Computed values

At the PET-OMat-S (machine-learned potential) level, cubic ZnCo2Nb (No. 225) (+1.2% (001) biaxial strain) shows a wavenumber of the lowest-lying optical phonon at the Brillouin zone centre (negative if imaginary) of 191.8 cm^-1.
According to r2SCAN+rVV10 with HSE06 band edges, the cadmium vacancy in orthorhombic CdHgTe2 (No. 31) has a trap level Et − Ev (0/2−) of 0.29 eV and a trap depth Ec − Et (0/2−) of 0.42 eV.
At the r2SCAN level, triclinic Ga2Sr3O6 (No. 1) shows a mean atomic volume of 16 Å^3/atom.
According to r2SCAN, tetragonal Cr4W3V (No. 123) has a ρ × λ (worst axis) of 15.9 ×10⁻¹⁶ Ω m² and a transport spin polarization of -28 %.
According to HSE06, triclinic BaSbSe2F (No. 2) has a computed Eg (monolayer) of 2.19 eV.
According to r2SCAN, monoclinic zinc orthophosphate (Zn3(PO4)2) (No. 14) has a ΔE_hull of 8 meV per atom, an atomisation energy per atom of 4.73 eV atom⁻¹ and a ρ_calc of 4.42 g/cc. Experimentally, Zn3(PO4)2 (monoclinic) has a density of 4 g/cm³ (288 K).
According to rev-vdW-DF2, monoclinic MoNbTaZrS8 (No. 6) ((2,2) superlattice) has a net magnetic moment μ of 0.0 μB/atom.
According to DSH, tetragonal Mg2SiTe4 (No. 121) has a computed Eg^dir of 3.206 eV.
At the r2SCAN+rVV10 level, amorphous Zr0.55Al0.45OxNy (N/(N+O) = 0.1) (remark: a learned potential made the glass) shows a volumetric mass density of 4.705 g/cc, a Young's modulus of elasticity of 150.381 GPa, an average cation CN of 5.609, a mean bond length of 2.020 Å and a formation energy E_f of -3.249 eV atom⁻¹.
According to r2SCAN shifted to the HSE06 gap, orthorhombic Sr2PO4Cl (No. 57) has a direct optical absorption onset E_onset at 1 μm⁻¹ of 7.21 eV, a computed absorption onset relative to the band gap of 0.44 eV, a direct optical absorption onset E_onset at 10 μm⁻¹ of 7.95 eV, a direct optical absorption coefficient α at λ = 589 nm of 0.00 per μm and a maximum theoretical PV efficiency for a 0.5-micrometer-thick absorber (direct absorption only) of 0.0 %.
According to r2SCAN, orthorhombic SnAu8Mg2 (No. 71) has a DOS at the Fermi level of 0.29 per eV per atom.
According to r2SCAN, Ca6Cu2Sn7 (C2/m) has a 46 component of the elastic stiffness tensor in Voigt notation of -6.1 GPa.
At the HSE06+BSE level, rhombohedral ScYLa2O6 (No. 146) (remark: doubtful) shows an Eb^exc of the direct-exciton ground state of 0.636 eV, a photon energy of the first optically allowed exciton resonance of 5.186 eV and a BSE refractive index at 589 nm of 2.125.
At the r2SCAN+SOC level, triclinic C15H18N2O5 (No. 2) shows a r²SCAN energy gap with spin-orbit interaction of 2.73 eV.
According to HSE06, orthorhombic ZnPdZr4 (No. 65) has a Debye temperature from elastic constants of 313.4 K.
According to r2SCAN+U, hexagonal Cr2CuAgO4 (No. 187) has an electron mass m* in the basal (ab) plane of 2.5 m_0 and an effective mass of electrons along the crystallographic c axis of 4.9 m_0.